| Compound | Symmetry | Functional | Extinction coefficient k of the film at 365 nm | Re(ñ) of the film at 365 nm |
|---|---|---|---|---|
| Pr4 Si1 Te3 | I4/mmm, #139 | r²SCAN, with independent particles | 1.23 | 2.66 |
| Se1 V1 | P6_3/mmc, #194 | r²SCAN with the gap of HSE06, with independent particles | 1.06 | 3.79 |